DFT results

At the GGA-PBEsol level, trigonal La2CN2O2 (P-3m1) shows a lowest optical phonon at the zone centre (negative if imaginary) of 90.53 cm⁻¹, a mean electronic relative permittivity of 4.302, a long-wavelength refractive index (mean over directions) of 2.074 and a birefringence (extraordinary less ordinary index) of 0.315.
According to GGA-PBEsol, LuCoF6 (R-3) has a lowest optical phonon at the zone centre (negative if imaginary) of 63.82 cm⁻¹.
At the CHGNet 0.3.0+D3(BJ) (machine-learned potential) level, orthorhombic CuGeO3 (Pmma) (-1% uniaxial strain along [010]) (remark: not the ground state) shows a lowest optical phonon at the zone centre (negative if imaginary) of 43.55 cm⁻¹.
According to WC, orthorhombic BiMoN3 (Cmcm) ((001) biaxial strain, ε = -3%) has a lowest optical phonon at the zone centre (negative if imaginary) of 67.90 cm⁻¹.
At the GGA-PBEsol level, tetragonal Rb2ZnSnTe4 (I-42m) shows a lowest optical phonon at the zone centre (negative if imaginary) of 42.83 cm⁻¹.
According to PBEsol+SOC, PtCu3 (Pm-3m) (+2.4% biaxial strain in the (001) plane) has a lowest optical phonon at the zone centre (negative if imaginary) of 130.2 cm⁻¹.
According to r²SCAN, tetragonal ordered Ta2.5Nb0.5C2 (P4/m) (at 6 gigapascals) has a lowest optical phonon at the zone centre (negative if imaginary) of 83.95 cm⁻¹.
According to SevenNet-l3i5+D3(BJ) (machine-learned potential), monoclinic CaMg5Se6 (C2/m) has a lowest optical phonon at the zone centre (negative if imaginary) of 88.70 cm⁻¹.
At the GGA-PBEsol level, rhombohedral Sr2PtZn (R3m) shows a lowest optical phonon at the zone centre (negative if imaginary) of 76.20 cm⁻¹, a resistivity from phonons at 300 K (in the basal plane) of 16.85 μΩ cm, a resistivity from phonons at 300 K (along c) of 18.39 μΩ cm, an electron-phonon coupling constant λ of 0.198 and an electrons' mean free path at 300 K of 12.90 nm.
According to PET-OMat-S (machine-learned potential), CdMg3Te4 (Pmm2) has a lowest optical phonon at the zone centre (negative if imaginary) of 33.43 cm⁻¹.
According to r²SCAN, cubic cesium sodium iron chloride has a lowest optical phonon at the zone centre (negative if imaginary) of 53.15 cm⁻¹.
At the PET-MAD-S 1.6 (machine-learned potential) level, trigonal Ga3Al3P5As (P3m1) shows a lowest optical phonon at the zone centre (negative if imaginary) of 48.56 cm⁻¹, a mean lattice thermal conductivity at 300 K of 43.73 W/(m K), a lattice thermal conductivity across the c axis at 300 K of 49.69 W/(m K), a lattice thermal conductivity along the c axis at 300 K of 31.84 W/(m K) and a mean lattice thermal conductivity at 300 K with a single isotope of each element of 44.67 W/(m K).
At the MACE-MPA-0 (machine-learned potential) level, cubic SrCaAuSb (F-43m) shows a lowest optical phonon at the zone centre (negative if imaginary) of 56.75 cm⁻¹.
At the PET-MAD-S 1.6 (machine-learned potential) level, Hf2ZrGa3Al6 (Fmmm) (+1.6% biaxial strain in the (001) plane, other dimensions held) shows a lowest optical phonon at the zone centre (negative if imaginary) of 66.37 cm⁻¹.
At the HSE level, tetragonal VCuPd2 (I-4m2) shows a lowest optical phonon at the zone centre (negative if imaginary) of 149.9 cm⁻¹.
According to PBEsol+D3(BJ)+SOC, hexagonal BaMgPH (P63mc) ((0001) biaxial strain, ε = -1%) has a lowest optical phonon at the zone centre (negative if imaginary) of 70.45 cm⁻¹.
At the r²SCAN level, rhombohedral PdPtBr6 (R-3) (keeping the NiPtBr6 lattice) (remark: doubtful: a missing or small moment may come from starting with too little spin, or none) shows a lowest optical phonon at the zone centre (negative if imaginary) of 58.84 cm⁻¹.
According to GGA-PBEsol, tetragonal Li2BaHfO4 (I-42m) has a lowest optical phonon at the zone centre (negative if imaginary) of 128.2 cm⁻¹, a mean electronic relative permittivity of 3.715, a long-wavelength refractive index (mean over directions) of 1.927 and a birefringence (extraordinary less ordinary index) of 0.046.
At the SevenNet-0+D3(BJ) (machine-learned potential) level, orthorhombic Cs2CdS2 (Ibam) shows a lowest optical phonon at the zone centre (negative if imaginary) of 39.25 cm⁻¹.
According to GGA-PBEsol, orthorhombic CsVS3 (C2221) has a lowest optical phonon at the zone centre (negative if imaginary) of 30.10 cm⁻¹.
At the PET-OMAD-S (machine-learned potential) level, trigonal Ga2Al4N3As3 (P3m1) shows a lowest optical phonon at the zone centre (negative if imaginary) of 33.40 cm⁻¹.
At the MACE-MPA-0 (machine-learned potential) level, ZrTiTa2Si4Ge4 (Pmm2) shows a lowest optical phonon at the zone centre (negative if imaginary) of 89.24 cm⁻¹.
At the r²SCAN+rVV10 level, trigonal ordered TaW0.5Mo0.5Se4 (P3m1) shows a lowest optical phonon at the zone centre (negative if imaginary) of 13.49 cm⁻¹.
According to r²SCAN, MgRh2In (Fm-3m) has a lowest optical phonon at the zone centre (negative if imaginary) of 168.6 cm⁻¹.
At the BEEF-vdW level, cubic La2AgCu (Fm-3m) shows a lowest optical phonon at the zone centre (negative if imaginary) of 63.83 cm⁻¹.
At the PET-OMat-S (machine-learned potential) level, cubic Co3CdN (Pm-3m) shows a lowest optical phonon at the zone centre (negative if imaginary) of 147.8 cm⁻¹.
According to MACE-MPA-0 (machine-learned potential), cubic Ba2SbO6 (Fm-3m) has a lowest optical phonon at the zone centre (negative if imaginary) of -105.9 cm⁻¹.
At the r²SCAN level, tetragonal IrIn6 (P4/mmm) (at 3 gigapascals) shows a lowest optical phonon at the zone centre (negative if imaginary) of 27.73 cm⁻¹.
At the MACE-MPA-0+D3(BJ) (machine-learned potential) level, rhombohedral ordered Sb2S0.5Se1.5Te (R3m) shows a lowest optical phonon at the zone centre (negative if imaginary) of 24.98 cm⁻¹.
At the r²SCAN level, hexagonal AgF2H (P63/mmc) shows a lowest optical phonon at the zone centre (negative if imaginary) of 17.51 cm⁻¹, a mean electronic relative permittivity of 2.299, a long-wavelength refractive index (mean over directions) of 1.516 and a birefringence (extraordinary less ordinary index) of 0.031.
According to optB88-vdW, hexagonal WNbS2Se2 (P-6m2) has a lowest optical phonon at the zone centre (negative if imaginary) of 29.89 cm⁻¹.
According to GGA-PBEsol, tetragonal YNi2GeSb (I4mm) has a lowest optical phonon at the zone centre (negative if imaginary) of 32.01 cm⁻¹.